First-principles data

hexagonal Ge4Rh6Sc(10-11) slab in P-6m2 | r2SCAN | surface energy 1.72 J/m2